Simulation summary

| formula | symmetry | functional | remark | result |
|---|---|---|---|---|
| cesium magnesium iodide | P63/mmc | PET-OMAD-S+D3(BJ) (machine-learned potential) | - | unit cell volume (Z = 2) 363.2 Å³ |
| Nb5Mo4 | P-3m1 | r2SCAN | - | unit-cell volume 151.2 Å³; number of atoms in the cell 9 |
| stannic oxide | P42/nmc | LDA | - | cell volume V (6 atoms) 67.56 Å³ |
| As2Ru3 | P-3m1 | MS0 | - | conventional cell volume (5 atoms) 75.00 Å³; volume per atom 15.00 Å³ |
| NiPt2Ru3 | C2/m | MACE-MPA-0 (machine-learned potential) | - | volume of the conventional unit cell 168.7 Å³; number of formula units Z 2; volume per atom 14.06 Å³ |
| Al6N5P | R3 | PBEsol | - | unit cell volume (hexagonal axes, 36 atoms) 424.1 Å³ |
| Cl6CsPuZn | P312 | r²SCAN+rVV10 | - | unit cell volume 301.6 Å³; number of formula units Z 1; volume per atom 33.51 Å³ |
| In2SSe2 | Cc | r²SCAN+rVV10 | - | unit-cell volume (20 atoms) 562.8 Å³; volume per atom 28.14 Å³ |
| Ge6HfSi4Sn | C222 | PBE | - | unit cell volume (Z = 2) 585.4 Å³; volume per atom 24.39 Å³ |
| Cd8O2SeS5 | Pm | PBEsol | - | volume of the unit cell (Z = 1) 363.6 Å³; volume per atom 22.73 Å³ |
| ZrTa4B10 | P6/mmm | r2SCAN | - | unit cell volume 139.9 Å³; number of formula units Z 1 |
| I2Te2Th | C2/m | r²SCAN+D4 | - | unit cell volume 819.8 Å³; number of atoms in the cell 20 |
| w-boron nitride | P63mc | PET-OMAD-S (machine-learned potential) | - | unit cell volume (4 atoms) 23.50 Å³ |
| AlGaIn2P4 | I-42m | r2SCAN | - | volume of the conventional unit cell 366.9 Å³; number of atoms in the cell 16 |
| GeHgSe | Pmmn | PBEsol | - | cell volume V 147.1 Å³; number of formula units Z 2 |
| AgHgKS2 | C2/m | SevenNet-l3i5 (machine-learned potential) | - | volume of the unit cell (20 atoms) 570.8 Å³ |
| Ag2NaSe2Tl | P-3m1 | PBEsol+D3(BJ) | doubtful: it relaxed to a cell whose proportions differ from the given one's by over 8% | volume of the conventional unit cell 128.5 Å³; number of formula units Z 1; volume per atom 21.41 Å³ |
| GeMoSiTaTi2 | Pm | PBEsol | - | cell volume 182.2 Å³; number of formula units Z 2 |
| BaCuNiP4 | I-4m2 | SOGGA | - | conventional cell volume (14 atoms) 244.9 Å³ |
| δ-caesium lead iodide | Pnma | PET-MAD-S 1.6 (machine-learned potential) | - | cell volume 922.2 Å³; number of formula units Z 4 |
| Fe5GaPt6 | Immm | r2SCAN | - | unit-cell volume 337.2 Å³; number of atoms in the cell 24 |
| AlIr2Mg2 | Immm | PBEsol | - | unit cell volume 167.0 Å³; number of atoms in the cell 10 |
| BaSrRu2O6 | Fm-3m | PBEsol | - | unit-cell volume (40 atoms) 491.3 Å³; volume per atom 12.28 Å³ |
| Ge3SiV4 | R3 | PBEsol | - | volume of the unit cell (hexagonal axes) 328.9 Å³; number of atoms in the cell 24; volume per atom 13.70 Å³ |
| Ag3S3SeV | R3m | PBEsol | - | unit cell volume (hexagonal axes, 24 atoms) 616.1 Å³ |
| GaN2Zr3 | P63/mmc | r2SCAN | - | unit cell volume (12 atoms) 176.5 Å³ |
| In3Ir2Sr4 | C2/m | r2SCAN | - | volume of the unit cell 534.2 Å³; number of atoms in the cell 18 |
| W2N | P63/mmc | revTPSS | - | volume of the unit cell (6 atoms) 71.70 Å³; volume per atom 11.95 Å³ |
| AlInMgO4 | Imma | MACE-MPA-0 (machine-learned potential) | - | unit-cell volume 321.6 Å³; number of atoms in the cell 28 |
| HfMoN3Zr | P63mc | OFR2 | - | volume of the conventional unit cell 132.5 Å³; number of formula units Z 2 |
| Ba3Bi2O14V3 | P-1 | r2SCAN | - | unit cell volume 724.2 Å³; number of atoms in the cell 44; volume per atom 16.46 Å³ |
| AsRh4Sb3Ti4 | P-43m | SevenNet-l3i5 (machine-learned potential) | - | volume of the unit cell 228.9 Å³; number of atoms in the cell 12; volume per atom 19.08 Å³ |